double perovskite La₂MgGeO₆, Ir_Mg, 1 in 4 / r2SCAN / ΔE_sub: 8.11 eV
orthorhombic intermetallic Ta₂Nb₁₀RhAu₃ (space group Pmmm) / r2SCAN / imaginary part of the interband dielectric function at 3 eV: 16 / imaginary part of the interband dielectric function at 5 eV: 9.5
KNdGeS4 (space group P21), (10-1) surface, ending in Nd over S / r2SCAN+rVV10 / displacement of surface neodymium atoms away from the middle of the slab: -0.42 angstrom
rhombohedral intermetallic Ti₂VMo₂ (space group R3̄m) / PET-MAD-S 1.6 (machine-learned potential) / elastic tensor component C44: 36.16 GPa / ν_VRH: 0.402 / longitudinal acoustic velocity (polycrystalline average): 5.176 km s⁻¹ / polycrystalline transverse sound velocity: 2.093 km s⁻¹ / θD^el: 282.3 K
trigonal TlNO₂ (space group P3₁21) / r2SCAN / C11: 40.3 GPa / C12: 19.6 GPa / C13: 18.9 GPa / C33: 42.9 GPa / C44: 9.0 GPa / C14: 0.0 GPa
CaSn (space group Cmcm) / r2SCAN / phonon energy at 50% accumulation of the 77 K electrical resistivity: 9.7 meV
MoSeS (space group P-3m1) / r2SCAN+D4 / elastic shear modulus: 35 GPa / Young's modulus E: 86 GPa
In(101) on TiO2(110) (brookite structure) / r2SCAN+rVV10 / vertical distance across the interface: 2.20 angstrom
monoclinic thallium cerium manganese sulfide (Tl₃Ce₂MnS₆) (space group C2/m) / HSE06 / theoretical smallest valence-to-conduction band separation at the same k-point: 0.37 eV
triclinic intermetallic Mg₄Ag₃Ga₅ (space group P1̄) / r2SCAN / intraband plasma frequency: 5.60 eV / root-mean-square Fermi velocity: 8.95 ×10⁵ m/s / ρ0λ product: 14.8 ×10⁻¹⁶ Ω m² / minimum plasma frequency: 4.66 eV / ωp,max: 6.45 eV / resistivity scaling figure of merit ρλ for the best axis: 11.7 ×10⁻¹⁶ Ω m²
CsAg2SnCl8 (space group P-1) / HSE06 / maximum absolute local magnetic moment on Ag (atomic-sphere integration): 0.18 μB / maximum absolute local magnetic moment on Cl (atomic-sphere integration): 0.16 μB
cubic intermetallic Ru₁₃Sn₃ (space group Pm3̄m) / PBEsol+DMFT / largest persistent d-electron local moment in the paramagnet: 1.472 μB / maximum short-time (τ = 0) d-shell moment: 1.988 μB